Calculated properties

At the r²SCAN+rVV10 level, Nb2MoS6 (space group C2/m) shows a single-layer work function Φ of 5.82 eV, a vertical distance between the top and bottom atoms of a layer of 3.22 Å, a repeat distance per layer in the bulk of 6.06 Å and a shortest distance between atoms in adjacent layers of 3.50 Å.